First-principles data

Q: What does r2SCAN+rVV10 give for tetragonal Cs$_{2}$SrPbBr$_{6}$ (P4/mmm)?
A: The mean Bader charge (Cs) is 0.89 e, the mean Bader charge (Sr) is 1.57 e, the mean Bader charge (Pb) is 1.20 e and the mean Bader charge (Br) is -0.76 e.